Calculated properties

Calculations on Hf3Mn2Ir in P4/mmm with r2SCAN yield a density of 14.3 g/cm³.
With r2SCAN, we obtain for orthorhombic V₁₁Mo in Immm, no. 71 a density of 6.70 g/cm³.
With r2SCAN+rVV10, we obtain for non-crystalline phosphorus-tellurium-selenium (10 at.% P, 10 at.% Te and 80 at.% Se) (remark: a learned potential made the glass) a density of 4.28 g/cm³.
Calculations on SiSe in Pnma with r2SCAN+rVV10 yield a density of 4.06 g/cm³ and a cohesive energy of 3.73 eV/atom.
Calculations on Ba3Pd4Ge4 in Immm with r2SCAN yield a density of 7.11 g/cm³.
Experimentally, Mn2N (phase not stated) has a density of 6.572 g/cm³ (X-ray density). Calculations on tetragonal dimanganese nitride (Mn₂N) in I4₁/amd, no. 141 with r2SCAN yield a density of 5.93 g/cm³, an energy above competing phases of 11 meV/atom, a cohesive energy of 4.23 eV/atom and a states at Fermi level of 0.41 per eV per atom.
With r2SCAN, we obtain for orthorhombic arsenic pentasulfide (As₂S₅) in Fdd2, no. 43 a density of 2.43 g/cm³, an energy above competing phases of 47 meV/atom and a cohesive energy of 3.00 eV/atom.
Calculations on amorphous Ge34Te56.1Se9.9 with a learned potential yield a density of 5.143 g/cm³, a number density of 29.754 atoms/nm³ and a mean coordination of 2.775.
Calculations on orthorhombic Tl₄PbBi₃ in Pmm2, no. 25 with r2SCAN yield a density of 10.79 g/cm³, an energy above competing phases of 36 meV/atom, a cohesive energy of 2.24 eV/atom and a states at Fermi level of 0.45 per eV per atom.
Calculations on rhombohedral BiNi₃O₆ in R3, no. 146 with r2SCAN+U+rVV10 yield a density of 7.55 g/cm³, an energy above competing phases of 37 meV/atom and a states at Fermi level of 0.20 per eV per atom.
With r2SCAN, we obtain for Pb2Si5C in Cmm2 a density of 5.471 g/cm³, a mean distance to the nearest neighbour of 2.211 Å, a lattice constant a of 7.243 Å, a lattice constant b of 7.956 Å, a lattice constant c of 5.971 Å and a mean distance from the Pb site to its 4 nearest neighbours of 2.624 Å.
Calculations on monoclinic Ba₁₁SnO₁₂ in Cm, no. 8 with PBEsol yield a density of 6.17 g/cm³ and an energy above competing phases of 15 meV/atom.
With r2SCAN, we obtain for orthorhombic LaAsS₃ in Pna2₁, no. 33 a density of 4.30 g/cm³, an energy above competing phases of 39 meV/atom and a cohesive energy of 4.46 eV/atom.
With r2SCAN+rVV10, we obtain for non-crystalline Te₀.₄As₀.₃₆Ge₀.₂₄ (remark: a learned potential made the glass) a density of 5.18 g/cm³.
Calculations on cubic Cu₃OsO₆ in Ia3̄, no. 206 with r2SCAN+U yield a density of 7.38 g/cm³, an energy above competing phases of 51 meV/atom and a states at Fermi level of 0.35 per eV per atom.
As measured, AgGaGeSe4 (tetragonal, I-42d) has a density of 5.389 g/cm³ (calculated from X-ray cell). With r2SCAN, we obtain for AgGaGeSe4 in I-4 a density of 5.26 g/cm³, an energy above competing phases of -7 meV/atom and a cohesive energy of 3.26 eV/atom.
With r2SCAN, we obtain for amorphous tungsten-lanthanum (80 at.% W and 20 at.% La) (remark: a learned potential made the glass; the alloy has partly unmixed) a density of 13.8 g/cm³.
With r2SCAN+rVV10, we obtain for WP2Se7 in P-1 a density of 5.04 g/cm³, an energy above competing phases of 38 meV/atom and a cohesive energy of 3.62 eV/atom.
Calculations on tetragonal NbAu₃ in P4/mmm, no. 123 with r2SCAN+rVV10 yield a density of 16.47 g/cm³, an energy above competing phases of 8 meV/atom, a cohesive energy of 4.68 eV/atom and a states at Fermi level of 0.53 per eV per atom.
With r2SCAN+rVV10, we obtain for non-crystalline indium tin oxide (In₀.₉₅Sn₀.₀₅O₁.₅₂₅) (remark: a learned potential made the glass) a density of 6.890 g/cm³, a Young's modulus of 114.651 GPa, a mean coordination of the cations of 5.667, a mean bond length of 2.157 Å and a formation energy of -1.775 eV/atom.
With r2SCAN+rVV10, we obtain for a-SiYAlON (29.6 at.% Si, 5.1 at.% Y, 1.8 at.% Al, 51.4 at.% O and 12.1 at.% N) (remark: a learned potential made the glass) a density of 2.96 g/cm³.
With r2SCAN, we obtain for cubic MnFe₂Co in F4̄3m, no. 216 a density of 7.81 g/cm³, an energy above competing phases of 159 meV/atom, a cohesive energy of 4.32 eV/atom and a states at Fermi level of 0.94 per eV per atom.
With r2SCAN, we obtain for orthorhombic InSbSe in Pnma, no. 62 a density of 5.68 g/cm³, an energy above competing phases of -18 meV/atom and a cohesive energy of 2.96 eV/atom.
Calculations on tetragonal In₃GaTe₄ in I4̄2m, no. 121 with r2SCAN+rVV10 yield a density of 6.16 g/cm³, an energy above competing phases of 76 meV/atom and a cohesive energy of 2.96 eV/atom.
Calculations on non-crystalline arsenic-tellurium-selenium (40 at.% As, 50 at.% Te and 10 at.% Se) with r2SCAN+rVV10 (remark: a learned potential made the glass) yield a density of 5.26 g/cm³.
Calculations on rhombohedral NaTbSe₂ in R3̄m, no. 166 with r2SCAN yield a density of 5.50 g/cm³ and an energy above competing phases of -146 meV/atom.
With r2SCAN+rVV10, we obtain for tetragonal Cu₃Be₂Ga₃Te₈ in P4̄, no. 81 a density of 5.80 g/cm³, an energy above competing phases of 14 meV/atom and a cohesive energy of 3.42 eV/atom.
Calculations on BiO2 in C2/c with r2SCAN+rVV10 yield a density of 9.54 g/cm³, an energy above competing phases of -13 meV/atom and a cohesive energy of 3.92 eV/atom.
With r2SCAN, we obtain for monoclinic CuNbO₄ in P2₁/m, no. 11 a density of 4.80 g/cm³ and a cohesive energy of 5.39 eV/atom.
Calculations on tetragonal K₃O(NO₂) in I4cm, no. 108 with r2SCAN yield a density of 2.24 g/cm³, an energy above competing phases of 22 meV/atom and a cohesive energy of 3.34 eV/atom.
With r2SCAN+rVV10, we obtain for CdCrSn in P4/nmm a density of 7.427 g/cm³, a mean distance to the nearest neighbour of 2.852 Å, a lattice constant a of 4.352 Å, a lattice constant c of 6.683 Å and a mean distance from the Cr site to its 12 nearest neighbours of 2.960 Å.
With HSE06, we obtain for tetragonal IrZnGa₂ in P4₂/mnm, no. 136 a density of 9.37 g/cm³ and an energy above competing phases of -68 meV/atom.